Simulation summary

Sc3Cu (space group Immm, #71)
functional: DFT-r2SCAN
volume per atom: 21 Å³/atom

La2OSeF2 (space group R-3m, #166)
functional: DFT-HSE06
high-frequency dielectric constant: 4.32
refractive index n: 2.08
refractive index anisotropy (Δn): 0.040
reflectance in the transparent region below the gap: 0.123
optical polarizability: 13.9 Å³ per formula unit

TaNb3Ir4 (space group Pmma, #51)
functional: DFT-r2SCAN
ΔHf: -0.6 eV atom⁻¹

amorphous W50B38Nb12
functional: DFT-r2SCAN
remark: a learned potential made the glass
specific heat capacity in the harmonic approximation at 100 K: 0.104 kJ/(kg K)
specific heat capacity in the harmonic approximation at 150 K: 0.137 kJ/(kg K)
specific heat capacity in the harmonic approximation at 200 K: 0.160 kJ/(kg K)
specific heat capacity in the harmonic approximation at 250 K: 0.177 kJ/(kg K)
specific heat capacity in the harmonic approximation at 300 K: 0.189 kJ/(kg K)
specific heat capacity in the harmonic approximation at 400 K: 0.205 kJ/(kg K)

MnHfF6 (space group R-3)
functional: r²SCAN+U shifted to the HSE06 gap
long-wavelength index of refraction: 1.45
high-frequency dielectric constant: 2.10
real refractive index (589 nm): 1.46
static electronic birefringence: 0.002
Δn at 589 nm: 0.002
Abbe number: 74

MnCu8Zn2 (space group P-1, #2)
functional: DFT-r2SCAN
remark: metallic, and in good metals electrons carry most of the heat
Pugh's ratio B/G: 2.74
speed of longitudinal sound waves: 4.94 km/s
transverse sound velocity: 2.45 km/s
average elastic wave velocity vm: 2.75 km/s
characteristic Debye temperature Θ: 357 K
lower limit of lattice thermal conductivity: 1.0 W/m-K

amorphous ZrO2-SiO2-HfO2 (35 mol% SiO2 and 14 mol% HfO2, balance ZrO2)
functional: r²SCAN+rVV10
remark: a learned potential made the glass; this method failed its lab check; its conductivities tend to be low
Allen–Feldman thermal conductivity κAF at 300 K: 0.787 W/m-K
thermal diffusivity κ/(ρc) at 300 K: 0.349 mm²/s

Ir2CuB (space group Cmcm, #63), recoil-free γ-ray resonance absorption by iridium-193
functional: DFT-r2SCAN
Ir Mössbauer shift δ (w.r.t. Ir metal): -0.56 mm/s